DFT results

Cu2In2Se3S [C2, #5]
functional: DD-RSH-CAM with spin-orbit coupling
theoretical DD-RSH-CAM minimum direct gap minus fundamental gap: 0.00 eV

Sc3IrO7 (scandium iridium oxide) [C2221, #20]
functional: r²SCAN
energy above the hull (EAH): 62 meV/atom
atomization energy per atom: 6.38 eV per atom
mass per unit volume: 5.89 g/cm3
E_form (SOC): -2.839 eV per atom

Au8Ag3 intermetallic [C2/m, #12]
functional: PET-MAD-S 1.6 (machine-learned potential)
E_f: -0.03 eV per atom

Co3AsO8 [C2/m, #12]
functional: r²SCAN+U
electron density-of-states effective mass: 2.6 m_e
effective density of states for electrons at T = 300 K: 1.1e+20 cm⁻³
energy offset of the next same-spin conduction band: 0.01 eV
mh*: 3.8 m_e
m*_DOS,h: 6.8 m_e
NV (300 K): 4.4e+20 cm⁻³

Mn2Rh3Sb (manganese rhodium antimonide) [P-3m1, #164]
functional: r²SCAN
minimum manganese–rhodium bond distance d_min: 2.64 Å
minimum rhodium–antimony bond distance d_min: 2.69 Å

CaMg2S3 (calcium magnesium sulfide) [P-3m1, #164]
functional: r²SCAN
remark: without LO-TO splitting
ω_max(Γ): 372 cm^-1

Cd4SSeTe2 [Pmm2, #25]
functional: rVV10
E_f: -0.37 eV per atom

NiSb(0001)/W2C(101) interface
functional: r²SCAN+rVV10
minimum distance across the interface d_min: 1.90 Å